Computed values

CaZn4Si3 in P4/mmm was studied in r2SCAN, where its unscreened plasma energy of free electrons equals 3.60 eV, its least unscreened plasma energy over polarisations equals 3.03 eV, its lowest plasmon equals 14.81 eV, its sunlight absorbed by an opaque piece equals 46 %, its daylight through a 10 nm film equals 16 % and its width of hyperbolic range equals 0.00 eV.
Within r2SCAN, Mg₂AgAl₃ in R-3m is found to have a unscreened plasma energy of free electrons of 7.03 eV, a least unscreened plasma energy over polarisations of 5.50 eV, a lowest plasmon of 13.33 eV, a plasmonic quality −ε1/ε2 at 633 nm of 0.91, a sunlight absorbed by an opaque piece of 20 % and a daylight through a 10 nm film of 15 %.